Simulation summary

TiMoCu (P4/nmm) was studied in optPBE-vdW, where its cell volume (Z = 2) equals 89.13 Å³.
Within r2SCAN+rVV10, Ga3AlSeTe5 (Cm) is found to have a cell volume of 609.6 Å³ and a number of formula units Z of 2.
Ta2W5 (C2/m) was studied in DFT-PBEsol, where its cell volume (Z = 2) equals 226.1 Å³.
Within PET-MAD-S 1.6+D3(BJ) (machine-learned potential), Lu2O3 (lutetium oxide) (Cmcm) is found to have a cell volume of 247.0 Å³ and a number of formula units Z of 4.
MgCdHg3S5 (R3m) was studied in SevenNet-l3i5+D3(BJ) (machine-learned potential), where its cell volume (hexagonal axes) equals 753.3 Å³, its number of formula units Z equals 3 and its volume per atom equals 25.11 Å³.
Within DFT-PBEsol, Re4Fe2CoNi3 (P4mm) is found to have a cell volume of 121.8 Å³ and a number of atoms in the cell of 10.
Within DFT-r2SCAN, MgSiF6 (R-3) is found to have a cell volume (hexagonal axes, Z = 3) of 268.6 Å³.
Within revPBE0, Li2Zn2PSb (R3m) is found to have a cell volume (hexagonal axes) of 337.1 Å³ and a number of formula units Z of 3.
BaSiSe3 (C2/m) was studied in DFT-PBEsol, where its cell volume (Z = 4) equals 555.4 Å³.
BaCuSn (P63/mmc) was studied in vdW-DF-C09, where its cell volume equals 174.4 Å³ and its number of formula units Z equals 2.
LaClBrI (R3m) was studied in DFT (LDA), where its cell volume (hexagonal axes) equals 384.0 Å³, its number of atoms in the cell equals 12 and its volume per atom equals 32.00 Å³.
Within DFT-r2SCAN, YMnGe (P4/nmm) is found to have a cell volume of 120.2 Å³, a number of atoms in the cell of 6 and a volume per atom of 20.03 Å³.
dolomite (calcium magnesium carbonate) was studied in r2SCAN, at 300 K with vibrations, where its cell volume (hexagonal axes, Z = 3) equals 324.0 Å³.
LaY2In (I-4m2) was studied in DFT-r2SCAN, where its cell volume equals 242.8 Å³ and its number of atoms in the cell equals 8.
AlB2-type CrB2 (P6/mmm) was studied in DFT-HSE06, where its cell volume (Z = 1) equals 23.82 Å³ and its volume per atom equals 7.939 Å³.
Within r2SCAN+D4, Zn3SSeTe (Cm) is found to have a cell volume of 277.5 Å³ and a number of formula units Z of 2.
Within MACE-MPA-0 (machine-learned potential), α-PbO2-type germanium dioxide (Pbcn) is found to have a cell volume of 114.7 Å³ and a number of formula units Z of 4.
NaYSi (Cmcm) was studied in r2SCAN+rVV10, where its cell volume equals 313.0 Å³, its number of formula units Z equals 4 and its volume per atom equals 26.08 Å³.
Within rev-vdW-DF2, ZrIBr2 (Cmcm) is found to have a cell volume (Z = 4) of 528.2 Å³.
CaYMn4Ge4 (P4/mmm) was studied in DFT-r2SCAN, where its cell volume equals 184.8 Å³ and its number of atoms in the cell equals 10.
Cs6Ni2O7 (P-1) was studied in r2SCAN+rVV10, where its cell volume (Z = 1) equals 332.9 Å³.
NbSi3C2Ge2 (P3m1) was studied in DFT-r2SCAN, where its cell volume (Z = 1) equals 128.8 Å³.
MgZr2C (R3m) was studied in MACE-MPA-0 (machine-learned potential), where its cell volume (hexagonal axes) equals 226.6 Å³ and its number of atoms in the cell equals 12.
CaYIr3Rh (R3m) was studied in DFT-r2SCAN, where its cell volume (hexagonal axes) equals 319.2 Å³ and its number of atoms in the cell equals 18.
Within DFT-PBE, LiCoAs (P4/nmm) is found to have a cell volume (6 atoms) of 86.45 Å³.
Within PBE+D3(BJ), Sb2S3 (antimony trisulfide) (P-3m1) is found to have a cell volume of 120.7 Å³ and a number of formula units Z of 1.
Within DFT-r2SCAN, ordered In0.5Al0.5Sb (P-4m2) is found to have a cell volume (4 atoms) of 128.9 Å³.
CuSeF6 (P-1) was studied in r2SCAN+U, where its cell volume equals 102.2 Å³ and its number of formula units Z equals 1.
Within DFT-r2SCAN, Mg14ZnGa (Amm2) is found to have a cell volume of 684.8 Å³ and a number of atoms in the cell of 32.
Within DFT-HSE06, TaW2Ru (Pm) is found to have a cell volume (Z = 1) of 62.80 Å³.
CaZrN2 (R-3m) was studied in DFT-HSE06, where its cell volume (hexagonal axes, Z = 3) equals 158.1 Å³.
double perovskite Ba2ScSbO6 was studied in r2SCAN+U, where its cell volume (Z = 4) equals 555.6 Å³.